Simulation summary

Formula; Space group; Functional; Electron mass (in the ab plane) [m_e]; Electron mass (along c) [m_e]
Na4Er3YSe8; R-3m, No. 166; r2SCAN+rVV10; 0.47; 0.71